First-principles data

Formula & Theory & Remark & Result \\
\hline
film of body-centered tetragonal In(101) on TaN(10-10) (P-6m2), lattice match 4 & r2SCAN+rVV10 & - & interfacial work of separation 1.21 J m-2; minimum distance across the interface d_min 2.32 angstrom; contact potential difference V_CPD -1.46 eV \\
P6/mmm LaZn5(0001) on P-3m1 CaZn2P2(0001) & r2SCAN+rVV10 & this method failed a lab check: work of separation & interfacial work of separation 1.23 J m-2 \\
film of cubic ScPt(110) on orthorhombic BaTiO3(010) & r2SCAN+rVV10 & this method failed a lab check: work of separation & interfacial work of separation 2.11 J m-2 \\
P4/nmm ZrS(001) on I4/mcm Co2B(211) & r2SCAN+rVV10 & - & interfacial work of separation 2.09 J m-2; minimum distance across the interface d_min 2.38 angstrom; contact potential difference V_CPD -1.66 eV \\
film of hexagonal MnTe(0001) on cubic ZnSe(111)A & r2SCAN+rVV10 & - & interfacial work of separation 1.24 J m-2; minimum distance across the interface d_min 2.55 angstrom; potential step due to the interface dipole 0.801 eV \\
film of MAX-phase Ti2AlN(0001) on fcc Cu(100), lattice match 4 & r2SCAN+rVV10 & - & interfacial work of separation 4.56 J m-2; minimum distance across the interface d_min 2.52 angstrom; contact potential difference V_CPD 0.290 eV \\
film of cubic Laves phase YPt2(100) on tetragonal PdSe(001) & r2SCAN+rVV10 & this method failed a lab check: work of separation & interfacial work of separation 2.76 J m-2 \\
film of orthorhombic Si2N2O(110) on triclinic Ca2V2O7(100) & r2SCAN+rVV10 & - & interfacial work of separation 2.01 J m-2; minimum distance across the interface d_min 1.64 angstrom; potential step due to the interface dipole 0.86 eV \\
film of tetragonal TiAlN2(001) [rock salt (100)] on tetragonal SnO2(110) & r2SCAN+rVV10 & this method failed a lab check: work of separation & interfacial work of separation 2.44 J m-2 \\
film of orthorhombic NiGe(101) on orthorhombic Sr2PdO3(001) & r2SCAN+rVV10 & this method failed a lab check: work of separation & interfacial work of separation 1.23 J m-2 \\
film of α-W(110) on 4H SiC(10-10) & r2SCAN+rVV10 & this method failed a lab check: work of separation & interfacial work of separation 4.01 J m-2 \\
film of C-type Tm2O3(110) on sulvanite-type Cu3TaTe4(110) & r2SCAN+rVV10 & - & interfacial work of separation 0.80 J m-2; minimum distance across the interface d_min 1.92 angstrom; potential step due to the interface dipole -1.05 eV \\
film of hexagonal Pr(0001) on hexagonal Pt2B(0001) & r2SCAN+rVV10 & - & interfacial work of separation 3.69 J m-2; minimum distance across the interface d_min 2.77 angstrom; contact potential difference V_CPD -2.13 eV \\
P-6m2 NbN(10-11) on P42/mnm CoF2(100), fit 3 & r2SCAN+rVV10 & this method failed a lab check: work of separation & interfacial work of separation 2.43 J m-2 \\
film of tetragonal CuGaSe2(110) on tetragonal ZnGeP2(110) & r2SCAN+rVV10 & - & interfacial work of separation 1.58 J m-2; closest atomic contact across the interface 2.20 angstrom; interface dipole barrier -0.12 eV \\
CoAl(110) coating on ZrSi(111) & r2SCAN+rVV10 & - & interfacial work of separation 3.15 J m-2; work of adhesion Wad (at most 2γ_metal) 3.15 J m-2; equilibrium wetting angle θeq 80 deg; interfacial separation 1.51 angstrom \\
film of cubic ScS(100) on cubic Ge(100) & r2SCAN+rVV10 & this method failed a lab check: work of separation & interfacial work of separation 1.12 J m-2 \\
film of rhombohedral MgPdF6(01-12) on TiSi2-type RuAl2(001) & r2SCAN+rVV10 & - & interfacial work of separation 4.82 J m-2; minimum distance across the interface d_min 1.70 angstrom; potential step due to the interface dipole 3.49 eV \\
Pt3Sn(111) coating on polar orthorhombic hafnia-structured ZrO2(110) & r2SCAN+rVV10 & this method failed a lab check: a work of adhesion's change between two substrates & interfacial work of separation 1.50 J m-2; work of adhesion Wad (at most 2γ_metal) 1.50 J m-2; equilibrium wetting angle θeq 97 deg \\
film of tetragonal Hf2Si(001) on hexagonal TiSe(10-10) & r2SCAN+rVV10 & - & interfacial work of separation 2.89 J m-2; minimum distance across the interface d_min 2.57 angstrom; contact potential difference V_CPD 0.268 eV \\
Im-3m Ta(110) on Cmc21 ZrGeTe4(010) & r2SCAN+rVV10 & this method failed a lab check: work of separation & interfacial work of separation 2.06 J m-2 \\
F-43m AlAs(110) on C2/m Al2O3(100), fit 2 & r2SCAN+rVV10 & - & interfacial work of separation 0.306 J m-2; minimum distance across the interface d_min 1.91 angstrom; potential step due to the interface dipole 1.08 eV \\
film of tetragonal MgAs4(100) on tetragonal BaTiO3(110) & r2SCAN+rVV10 & - & interfacial work of separation 0.779 J m-2; minimum distance across the interface d_min 1.86 angstrom; potential step due to the interface dipole 0.860 eV \\
2L-CdI2O6 & r2SCAN+rVV10 & - & work of adhesion 0.897 J m-2; shear stiffness per unit area 42.9 GPa/nm; interlayer gap d_gap (nucleus to nucleus) 1.39 angstrom \\
film of orthorhombic CaZrO3(001) on cubic Si(100), lattice match 3 & r2SCAN+rVV10 & - & interfacial work of separation 1.30 J m-2; minimum distance across the interface d_min 1.73 angstrom; potential step due to the interface dipole -2.34 eV \\
film of cubic Laves phase ZrW2(111) on rhombohedral InSe(0001) & r2SCAN+rVV10 & this method failed a lab check: work of separation & interfacial work of separation 2.08 J m-2 \\
film of monoclinic AlGa3N4(010) [wurtzite (11-20)] on hexagonal WSe2(0001) & r2SCAN+rVV10 & - & interfacial work of separation 0.369 J m-2; minimum distance across the interface d_min 3.07 angstrom; potential step due to the interface dipole 0.362 eV \\
Fm-3m NbC(100) on Fd-3m MgRh2O4(100) & r2SCAN+rVV10 & this method failed a lab check: work of separation & interfacial work of separation 3.25 J m-2 \\
film of tetragonal ZrO2(100) on cubic KCl(110) & r2SCAN+rVV10 & - & interfacial work of separation 0.83 J m-2; minimum distance across the interface d_min 2.54 angstrom; potential step due to the interface dipole 0.68 eV \\
film of cubic MgS(100) on α-SrBr2(001) & r2SCAN+rVV10 & - & interfacial work of separation 0.40 J m-2; minimum distance across the interface d_min 2.46 angstrom; potential step due to the interface dipole -0.02 eV \\
F-43m AlAs(110) on P-43m Cu3VSe4(110) & r2SCAN+rVV10 & - & interfacial work of separation 0.87 J m-2; minimum distance across the interface d_min 2.30 angstrom; potential step due to the interface dipole 0.48 eV \\
Pnma NiSi(001) on Fm-3m CaF2(111) & r2SCAN+rVV10 & this method failed a lab check: work of separation & interfacial work of separation 0.480 J m-2 \\